According to r2SCAN+rVV10, C2H2KN9 (space group P21/c, monoclinic) has a linear pressure coefficient of Eg of -88.1 meV/GPa, a calculated volume deformation potential of the band gap aV of 1.65 eV, a calculated slope of the minimum direct gap vs. ln(V/V0) of 1.56 eV and a bulk modulus B of 18.7 GPa. According to r2SCAN+rVV10, BaYCuTe2S (space group Cmcm, orthorhombic) has a linear pressure coefficient of Eg of -56.3 meV/GPa, a calculated volume deformation potential of the band gap aV of 2.85 eV, a calculated slope of the minimum direct gap vs. ln(V/V0) of 0.98 eV and a bulk modulus B of 50.7 GPa.